DFT results

Calculations on MoGeSb (P4/nmm) with DFT (PBEsol) yield a density of 8.96 g/cm³ and a states at Fermi level of 0.87 per eV per atom.

With DFT (r2SCAN), we obtain for monoclinic BaCaGe₂O₆ (C2/c, No. 15) (NSP calculation) a density of 4.58 g/cm³ and a cohesive energy of 5.31 eV/atom.

With DFT (r2SCAN), we obtain for orthorhombic B₄TbW (Pbam, No. 55) a density of 10.04 g/cm³ and an energy above competing phases of -45 meV/atom.

Calculations on hexagonal I₃RbV (P6₃/mmc, No. 194) with hybrid DFT (HSE06) (remark: not the ground state) yield a density of 4.281 g/cm³, a mean distance to the nearest neighbour of 3.105 Å, a lattice constant a of 8.145 Å, a lattice constant c of 6.983 Å and a mean distance from the Rb site to its 12 nearest neighbours of 4.165 Å.

With DFT (PBEsol), we obtain for tetragonal Cr₂Ga (I4/mcm, No. 140) a density of 7.563 g/cm³, a mean distance to the nearest neighbour of 2.152 Å, a lattice constant a of 5.654 Å, a lattice constant c of 4.772 Å and a mean distance from the Ga site to its 10 nearest neighbours of 2.498 Å.

Calculations on non-crystalline ZnO–In₂O₃–GeO₂ (62.6 mol% ZnO, 22.7 mol% In₂O₃, 14.7 mol% GeO₂) with r2SCAN+rVV10 (remark: a learned potential made the glass) yield a density of 5.970 g/cm³, a Young's modulus of 95.441 GPa, a mean coordination of the cations of 4.722, a mean bond length of 2.037 Å and a formation energy of -1.679 eV/atom.

With DFT (r2SCAN), we obtain for monoclinic CaP₄Sr₂Zn₂ (C2/m, No. 12) a density of 3.947 g/cm³, a mean distance to the nearest neighbour of 2.605 Å, a lattice constant a of 15.48 Å, a lattice constant b of 4.202 Å, a lattice constant c of 6.556 Å and a β of the conventional cell of 111.9 °.

Calculations on monoclinic HfN₄WZr₂ (P2/m, No. 10) with DFT (r2SCAN) yield a density of 10.95 g/cm³, a mean distance to the nearest neighbour of 2.233 Å, a lattice constant a of 5.497 Å, a lattice constant b of 3.188 Å, a lattice constant c of 5.524 Å and a β of the conventional cell of 109.8 °.

With DFT (r2SCAN), we obtain for tetragonal Re₂Ta₂V (I4mm, No. 107) a density of 16.73 g/cm³, an energy above competing phases of 20 meV/atom, a cohesive energy of 7.48 eV/atom and a states at Fermi level of 0.27 per eV per atom.

With DFT (r2SCAN), we obtain for Ti5Se4 (I4/m) a density of 5.55 g/cm³.

With r2SCAN+rVV10, we obtain for orthorhombic Al₂La₂O₇Sr (Cmmm, No. 65) a density of 6.21 g/cm³, an energy above competing phases of 2 meV/atom and a cohesive energy of 6.74 eV/atom.

Calculations on gillespite I (BaFeO₁₀Si₄) with r2SCAN+U yield a density of 3.35 g/cm³ and an energy above competing phases of -1 meV/atom. Measurements on it find a density of 3.33 g/cm³ (gillespite).